Within an independent-particle absorption spectrum with spin-orbit coupling (r2SCAN, with HSE06's shift), CuNaS in P6_3/mmc (gap: HSE06, wavelength: 589, thickness: 500) is found to have a calculated absorption onset relative to the band gap with spin–orbit coupling of 0.04 eV, an index of refraction at λ = 589 nm with spin–orbit interaction of 2.52 and an optical birefringence at λ = 589 nm with spin-orbit interaction of 0.504.